Computed values

G0W0 from r²SCAN gives tetragonal NbCd4 intermetallic (I4/mmm, No. 139) an inelastic lifetime τ of 2 eV electrons in the G0W0 approximation of 7.1 fs, a hot-electron inelastic mean free path at 2 eV calculated with G0W0 of 3.7 nm, a hot-electron inelastic mean free path at 5 eV calculated with G0W0 of 1.9 nm, a G0W0 hole lifetime at 2 eV of 5.6 fs and an inelastic mean free path (IMFP) of 2 eV holes from G₀W₀ of 3.6 nm.
G0W0 from r²SCAN predicts that orthorhombic SrCuSn2 intermetallic (Cmcm, No. 63) has an inelastic lifetime τ of 2 eV electrons in the G0W0 approximation of 10.6 fs, a hot-electron inelastic mean free path at 2 eV calculated with G0W0 of 6.8 nm, a hot-electron inelastic mean free path at 5 eV calculated with G0W0 of 1.5 nm, a G0W0 hole lifetime at 2 eV of 6.0 fs and an inelastic mean free path (IMFP) of 2 eV holes from G₀W₀ of 2.8 nm.
G0W0 from r²SCAN predicts that cubic scandium titanium nitride (Sc3TiN4) (Pm-3m, No. 221) has an inelastic lifetime τ of 2 eV electrons in the G0W0 approximation of 4.0 fs, a hot-electron inelastic mean free path at 2 eV calculated with G0W0 of 2.0 nm, a hot-electron inelastic mean free path at 5 eV calculated with G0W0 of 0.8 nm, a G0W0 hole lifetime at 2 eV of 26.2 fs and an inelastic mean free path (IMFP) of 2 eV holes from G₀W₀ of 12.6 nm.